[r2SCAN] Ni4Pt3 (R3): magnetic moment = 4.45 μB/formula unit
[r2SCAN] Ca2HgZn2 (I4/mmm, #139): magnetic moment = 0.00 μB/formula unit
[r2SCAN] Co3PtSi2 (Pmc2_1, #26) (remark: another spin order may be lower): magnetic moment = 2.08 μB/formula unit
[r²SCAN+rVV10] SbSn5Te4 (I4/m, #87): magnetic moment = 0.00 μB/formula unit
[vdW-DF-cx] Co2Ni3 (I4/mmm, #139): magnetic moment = 5.12 μB/formula unit
[PBE] Ga8Ni4Sc (I4/mmm, #139): magnetic moment = 0.00 μB/formula unit
[r2SCAN] Cu2Li2Pd3 (P-3m1, #164): magnetic moment = 0.00 μB/formula unit
[r2SCAN] LuSn2 (Cmcm): magnetic moment = 0.00 μB/formula unit
[PBE0] TlAlF6 (P-31c): magnetic moment = 0.00 μB/formula unit
[r²SCAN+rVV10] BeI4Sr (I4_1/amd, #141): magnetic moment = 0.00 μB/formula unit
[r2SCAN] CeGd3O6 (Ia-3, #206) (remark: the magnetic order is undecided): magnetic moment = 1.0 μB/formula unit
[r²SCAN+rVV10] CoSbS (P213): magnetic moment = 0.00 μB/formula unit
[r2SCAN] BaSrGaTaO6 (F-43m): magnetic moment = 0.00 μB/formula unit
[PBE] Co5Ru3 (P-6m2) (remark: another spin order may be lower): magnetic moment = 8.08 μB/formula unit
[r²SCAN+rVV10] Cd6I3InSb4 (Fm-3m, #225): magnetic moment = 0.00 μB/formula unit
[r²SCAN+U] Er2Mo2O7 (I4_1/a, #88) (remark: 4f moments left out): magnetic moment = 4.00 μB/formula unit
[r²SCAN+rVV10] LaMg2Sb2 (P-3m1, #164): magnetic moment = 0.00 μB/formula unit
[r²SCAN+rVV10] Ag2CuSe4Ta (P-42m, #111): magnetic moment = 0.00 μB/formula unit
[r²SCAN+rVV10] Hg2PoTe (Cmmm, #65): magnetic moment = 0.00 μB/formula unit
[r²SCAN+rVV10] ZnRh2SnO6 (P21): magnetic moment = 0.00 μB/formula unit
[r2SCAN] Mn13Si2 (P-1, #2): magnetic moment = 0.00 μB/formula unit
[r2SCAN] Ag2Au3 (P4/m): magnetic moment = 0.00 μB/formula unit
[r2SCAN] WMo6Cr (P4/mmm): magnetic moment = 0.39 μB/formula unit
[r2SCAN] B2O4Sr (I-4, #82): magnetic moment = 0.00 μB/formula unit